DFT results

r²SCAN+U gives ZnFeF4 (space group Cmmm) a F_vib(50 K) of 47 meV atom⁻¹, a F_vib(100 K) of 45 meV atom⁻¹, a F_vib(200 K) of 33 meV atom⁻¹, a F_vib(298 K) of 12 meV atom⁻¹, a F_vib(600 K) of -94 meV atom⁻¹ and a F_vib(1000 K) of -291 meV atom⁻¹.
r²SCAN and r²SCAN+rVV10 gives Sr2ZnSb2 (space group Cmc2_1) (remark: signs depend on the cell's orientation) an electronic contribution to the Pockels coefficient r33 of 4.09 pm/V, an electronic contribution to the Pockels coefficient r42 of -0.61 pm/V, an electronic contribution to the Pockels coefficient r13 of 0.41 pm/V, an electronic contribution to the Pockels coefficient r51 of 0.43 pm/V and an electronic contribution to the Pockels coefficient r23 of -0.63 pm/V.
mBEEF predicts that tetragonal BaNi2As2 has a density of states N(E) averaged over approximately EF ± 0.2 eV of 0.696 states/eV per atom.
DFT-r2SCAN gives Ca4Ag3F12 (space group Im-3) a net magnetic moment μ of 0.05 Bohr magnetons per atom.
r²SCAN+rVV10 with HSE06 band edges predicts that a TaB2(0001) contact to ScAlN2(010) [wurtzite (10-10)] (remark: this method failed a lab check: a barrier's change between two metals on one substrate) has a Schottky barrier to the conduction band of 1.53 eV and a Schottky barrier to the valence band of 2.67 eV.
DFT-r2SCAN gives YAu2SnAl (space group P4/nmm) an index of refraction at 589 nm of 2.997 and an optical constant k at λ = 193 nm of 1.902.
DFT-r2SCAN gives Li6Ir2Zn (space group R-3m) an average volume per atom of 13.3 Å³/atom.
DFT-r2SCAN predicts that Ca2Ni4AsP3 (space group P-4m2) has an average volume per atom of 14.8 Å³/atom.
DFT-r2SCAN predicts that Ca4MgAg3 (space group P4/mmm) has an ε2^inter(0.5 eV) of 21, an ε2^inter(0.75 eV) of 6.2, an ε2^inter(1 eV) of 3.6, an ε2^inter(1.25 eV) of 3.5, an ε2^inter(1.5 eV) of 5.1 and an ε2^inter(2 eV) of 6.4.
DFT-r2SCAN predicts that WFeB2 (space group Pnma) (-1% uniaxial strain parallel to [001]) has an average volume per atom of 9.1 Å³/atom.
r²SCAN+rVV10 gives amorphous S60As22Ga18 (remark: a learned potential made the glass) a mass density of 3.19 g/cm3.
SOGGA11 gives ordered Zr0.5Ti1.5CoNiGe2 (space group Pm) (1.5 GPa) a density of states N(E) averaged over approximately EF ± 0.4 eV of 0.749 states/eV per atom.
DD-RSH-CAM predicts that Mg substituting for Ga in monoclinic GaAlO3 (remark: further charges may be stable) has a (0/-) defect level above the top of the valence band of 2.40 eV and a (0/-) defect level below the bottom of the conduction band of 4.61 eV.
DFT-r2SCAN gives KNa4Ag3F12 (space group Im-3) a main component Vzz of the EFG tensor at K of 0.00 ×10²¹ V/m², a main component Vzz of the EFG tensor at Na of 0.36 ×10²¹ V/m², a quadrupole asymmetry parameter for sodium of 0.00, an unsigned quadrupole coupling constant (QCC) of Na of 0.906 MHz, a highest pure quadrupole resonance frequency of sodium of 0.453 MHz and a main component Vzz of the EFG tensor at Ag of -9.40 ×10²¹ V/m².
DFT-HSE06 predicts that MgZn2As2 (space group P-3m1) (on the lattice of MgZn2P2) has a calculated VBM–CBM gap of 0.80 eV.
r²SCAN+rVV10 predicts that a random substitutional alloy of Mg0.244Zn0.756Te (space group F-43m) has a mean Mg–Te NN distance of 2.76 Å and a mean Zn–Te NN distance of 2.64 Å.
DFT-PBEsol gives MgCdGe2BiAs3 (space group P1) a ρ of 5.564 g/cm3, a nearest-neighbor distance averaged over all atoms of 2.522 Å, an a of 6.001 Å, a cell parameter along the b axis of 6.200 Å, a lattice constant c of 7.102 Å and an average distance between As and its 4 nearest neighbours of 2.544 Å.
DFT-r2SCAN gives CsBaVO4 (space group Pnma) a mh* along b of 4.4 m_0, a mh* along c of 6.2 m_0 and an effective mass of holes in the a direction of 8.0 m_0.
r²SCAN+rVV10 predicts that CsLiHfTeS2 (space group Cmcm) (non-spin-polarized) has an average volume per atom of 27.7 Å³/atom.
r²SCANh predicts that C10H8Br2Cl2N2Pt (space group P-1) has a calculated VBM–CBM gap of 3.06 eV.
r²SCAN+rVV10 gives Ag3TeSe (space group R-3m) an absorption cross section per unit volume of a small sphere in water from 400 to 700 nm of 15 μm²/μm³ and an absorption cross section per unit volume of a small sphere in water from 700 to 1350 nm of 2.1 μm²/μm³.
r²SCAN+rVV10 gives the TiAl(110)/HgCdTe2(001) [zincblende (100)] interface (remark: this method failed a lab check: work of separation) a W_sep of 1.40 J m-2.
DFT-r2SCAN gives GeSe2 (germanium diselenide) (space group I-42d) (4 GPa) an average volume per atom of 24.2 Å³/atom.
r²SCAN+U gives SrY3Fe4O12 (space group Pm) a ⟨q_Bader⟩(Sr) of 1.60 e, a ⟨q_Bader⟩(Y) of 2.25 e, a ⟨q_Bader⟩(Fe) of 1.90 e and a ⟨q_Bader⟩(O) of -1.33 e.
DFT-r2SCAN gives Ba2Ag2SeSF2 (space group P4mm) an rms vibrational amplitude of silver in the c direction at 298 K of 0.139 Å, an rms displacement of Ag perpendicular to c at 298 K of 0.156 Å, an rms vibrational amplitude of barium in the c direction at 298 K of 0.103 Å, an rms displacement of Ba perpendicular to c at 298 K of 0.093 Å, an rms vibrational amplitude of selenium in the c direction at 298 K of 0.111 Å and an rms displacement of Se perpendicular to c at 298 K of 0.100 Å.
r²SCAN with HSE06 band edges gives Ba3Bi on amorphous HfO2 (remark: a learned potential made the glass; doubtful) a Schottky barrier to the valence band of 4.656 eV.
r²SCAN with HSE06 band edges predicts that the Zr vacancy in baddeleyite (zirconia) (at the allowed chemical potentials that minimize its formation energy) (remark: further charges may be stable) has a formation energy in the +2 charge state with the Fermi level at the valence band maximum of 5.24 eV, a formation energy in the +1 charge state with the Fermi level at the valence band maximum of 5.39 eV, a formation energy in the 0 charge state with the Fermi level at the valence band maximum of 6.28 eV, a formation energy in the -1 charge state with the Fermi level at the valence band maximum of 8.19 eV, a formation energy in the -2 charge state with the Fermi level at the valence band maximum of 10.20 eV and a formation energy in the -4 charge state with the Fermi level at the valence band maximum of 13.87 eV.
PBEsol+DMFT gives BaMg2LaFe (space group P4/mmm) (+1% equibiaxial strain in (001)) a largest long-lived d-shell local moment in the paramagnetic state of 0.565 Bohr magnetons, a maximum instantaneous local moment of a d shell of 1.781 Bohr magnetons and a quasi-particle mass in units of the bare band mass of 1.322.
DFT-r2SCAN gives Cs3Ca2I2Br5 (space group I4/mmm) a calculated VBM–CBM gap of 4.88 eV.
OFR2 gives Cu3Ru3Ir2 (space group P-3m1) (2 + 2 superlattice) a density of states N(E) averaged over approximately EF ± 0.4 eV of 0.842 states/eV per atom.
DFT-r2SCAN predicts that Pd20Rh4Te15 (space group P1) (no spin) has an average volume per atom of 21.4 Å³/atom.
r²SCAN + spin-orbit coupling gives CoMnSeO6 (space group C2/c) an orbital moment μL of Co for b-axis magnetisation of 0.004 Bohr magnetons.